DFT results

formula  symmetry  method  hyperbolic window width [eV]  mean imaginary part of the interband dielectric function from 800 to 2500 nm
LaPt3Sn  I4mm, tetragonal  r²SCAN  0.00  36
ErPtGa  Pnma, orthorhombic  r²SCAN  0.00  39
Mg2IrPt  P4/mmm, tetragonal  r²SCAN  0.00  39
Mg4In2Ga3  C2/m, monoclinic  r²SCAN  0.00  75